First-principles data

Crystal & Symmetry & Theory & Near-Fermi-level density of states (DOS, window half-width ≈ 0.4 eV) [states/eV per atom] & DOS spin polarization near EF [%] & Maximum local spin moment [μB] \\
\hline
Co6Cr3GaIn2 & Immm & HSE06 & 0.374 & 11.32 & 3.656 \\